Q: What does vdW-DF-C09 give for RuCu2Al [F-43m]?
A: The unit cell volume (16 atoms) is 201.0 Å³ and the volume per atom is 12.56 Å³.